{"compound": "F3H3InN", "space_group": "Aem2", "method": "PBEsol+D3(BJ)", "conventional cell volume (Z = 4) [Å³]": 330.2}
{"compound": "LuTc4P2", "space_group": "Cmmm", "method": "r²SCAN", "volume of the unit cell (14 atoms) [Å³]": 212.9}
{"compound": "CdHg4Se5", "space_group": "I-4", "method": "PET-OMAD-S (machine-learned potential)", "volume of the unit cell [Å³]": 573.6, "number of formula units Z": 2, "volume per atom [Å³]": 28.68}
{"compound": "Ba3Ge4Na", "space_group": "Pmm2", "method": "r²SCAN", "conventional cell volume [Å³]": 252.6, "number of atoms in the cell": 8}
{"compound": "Ti4TaCu3", "space_group": "P4/mmm", "method": "r2SCAN+rVV10", "unit cell volume (8 atoms) [Å³]": 119.3}
{"compound": "AlAs4B2In", "space_group": "Pmm2", "method": "PET-OMat-S (machine-learned potential)", "conventional cell volume [Å³]": 157.5, "number of formula units Z": 1}
{"compound": "Al3Ga", "space_group": "Pm-3m", "method": "SCAN", "unit cell volume [Å³]": 65.33, "number of formula units Z": 1}
{"compound": "C2HfNb", "space_group": "R-3m", "method": "PBEsol", "cell volume (hexagonal axes, 12 atoms) [Å³]": 138.6}